Computed values

formula  symmetry  method  share of sunlight that a flat surface absorbs [%]  plasmonic quality −ε1/ε2 at 1064 nm  reflectance at 1064 nm [%]  transmittance of daylight through a film 10 nm thick [%]  contrast of the reflectance between polarisations at 1064 nm [points]
Ti2Ni2In  P4/mbm  r²SCAN+rVV10  41  0.00  63  18  6